{"formula": "Bi2W2O9", "sg": "Pbcn", "xc": "DFT (r2SCAN)", "m_e*[001] [m_0]": 0.76, "electron effective mass along the b axis [m_0]": 2.0}
{"formula": "Y5ScN6", "sg": "C2/m", "xc": "DFT (r2SCAN)", "electron eff. mass (34° off the (100) normal) [m_0]": 0.23, "electron effective mass along the b axis [m_0]": 0.23, "conduction-band effective mass at 34° from the c axis [m_0]": 0.25}
{"formula": "Rb3NpTi2O8", "sg": "P-3m1", "xc": "DFT (r2SCAN)", "m_e* (∥ ab) [m_0]": 2.2}
{"formula": "KSbOSe", "sg": "Cc", "xc": "r²SCAN+rVV10", "conduction-band effective mass at 5° from the c axis [m_0]": 0.38, "electron effective mass along the b axis [m_0]": 0.62, "electron eff. mass (5° off the (100) normal) [m_0]": 1.4}
{"formula": "Co2PaUO8", "sg": "I-4m2", "xc": "r²SCAN+U", "m_e* (∥ ab) [m_0]": 8.9, "m_e*[001] [m_0]": 1.7}
{"formula": "PdN2O2", "sg": "R-3m", "xc": "r²SCAN+rVV10", "m_e* (∥ ab) [m_0]": 2.1, "m_e*[001] [m_0]": 11}
{"formula": "RbHoSe2", "sg": "R-3m", "xc": "r²SCAN+rVV10", "m_e* (∥ ab) [m_0]": 0.45, "m_e*[001] [m_0]": 0.67}
{"formula": "BH3Se", "sg": "Pmc2_1", "xc": "r²SCAN+rVV10", "electron effective mass along a [m_0]": 0.26, "m_e*[001] [m_0]": 0.78, "electron effective mass along the b axis [m_0]": 1.1}
{"formula": "Li2LaAlH8", "sg": "P-1", "xc": "DFT (r2SCAN)", "electron effective mass along a direction 15° from [100] [m_0]": 0.33, "effective electron mass at 14° to the [11−1] direction [m_0]": 0.82, "effective electron mass at 14° to the [1−1−1] direction [m_0]": 0.91}
{"formula": "C2H5Cu2N5O5S", "sg": "P21/c", "xc": "r²SCAN+rVV10", "electron effective mass along a direction 12° from [100] [m_0]": 9.3, "electron effective mass along the b axis [m_0]": 12, "electron effective mass in a direction tilted 12 degrees from the perpendicular to the ab plane [m_0]": 46}
{"formula": "EuSc2Se4", "sg": "Pnma", "xc": "DFT (r2SCAN)", "electron effective mass along the b axis [m_0]": 0.39, "m_e*[001] [m_0]": 1.1, "electron effective mass along a [m_0]": 2.2}
{"formula": "BeMnSe2", "sg": "I-42d", "xc": "DFT (r2SCAN)", "m_e* (∥ ab) [m_0]": 3.4, "m_e*[001] [m_0]": 6.8}
{"formula": "LaTiO2N", "sg": "P1", "xc": "DFT (r2SCAN)", "electron eff. mass (15° off the (100) normal) [m_0]": 0.65, "electron effective mass m_e* (15° off the b-axis) [m_0]": 0.73}
{"formula": "SrSbO2I", "sg": "Cmcm", "xc": "DFT (r2SCAN)", "m_e*[001] [m_0]": 0.58, "electron effective mass along the b axis [m_0]": 0.59, "electron effective mass along a [m_0]": 1.1}
{"formula": "Ag2SnF7", "sg": "C2/c", "xc": "DFT (r2SCAN)", "electron effective mass along a direction 9° from [100] [m_0]": 3.8, "electron effective mass along the b axis [m_0]": 8.4, "electron effective mass in a direction tilted 9 degrees from the perpendicular to the ab plane [m_0]": 46}
{"formula": "K3Y3TiS8", "sg": "R-3m", "xc": "r²SCAN+rVV10", "m_e* (∥ ab) [m_0]": 1.5, "m_e*[001] [m_0]": 6.3}
{"formula": "cordierite (Mg2Al4Si5O18)", "xc": "DFT (r2SCAN)", "m_e*[001] [m_0]": 0.50, "electron effective mass along a [m_0]": 0.52, "electron effective mass along the b axis [m_0]": 0.52}
{"formula": "Li2CdSiO4", "sg": "Pmn2_1", "xc": "DFT (r2SCAN)", "electron effective mass along a [m_0]": 0.37, "m_e*[001] [m_0]": 0.46, "electron effective mass along the b axis [m_0]": 0.50}
{"formula": "CaEuH2Cl2", "sg": "P4mm", "xc": "DFT (r2SCAN)", "m_e* (∥ ab) [m_0]": 0.58, "m_e*[001] [m_0]": 1.2}
{"formula": "KAtBr4", "sg": "I4/mcm", "xc": "r²SCAN+rVV10", "m_e* (∥ ab) [m_0]": 1.1, "m_e*[001] [m_0]": 0.35}
{"formula": "IrI3", "sg": "R-3", "xc": "r²SCAN+rVV10", "m_e* (∥ ab) [m_0]": 2.7, "m_e*[001] [m_0]": 1.3}
{"formula": "Ba4Zr3O10", "sg": "I4/mmm", "xc": "DFT (r2SCAN)", "m_e* (∥ ab) [m_0]": 0.38}
{"formula": "SmScGe2O7", "sg": "C2", "xc": "DFT (r2SCAN)", "conduction-band effective mass at 21° from the c axis [m_0]": 0.43, "effective mass of electrons in the plane perpendicular to that direction [m_0]": 0.53}
{"formula": "CaBiVO5", "sg": "P-1", "xc": "DFT (r2SCAN)", "conduction-band effective mass at 11° from the c axis [m_0]": 1.4, "effective electron mass at 19° to the [1−10] direction [m_0]": 7.0, "effective electron mass at 20° to the [11−1] direction [m_0]": 21}